compound, space group, theory, mean Th Bader volume [Å3], mean Rh Bader volume [Å3], mean Ga Bader volume [Å3]
GaRhTh, P-62m, r²SCAN, 21.9, 21.8, 17.2